DFT results

formula, space group, functional, unit cell volume (Z = 1) [Å³]
As2BNb2Si, P-4m2, r²SCAN, 89.04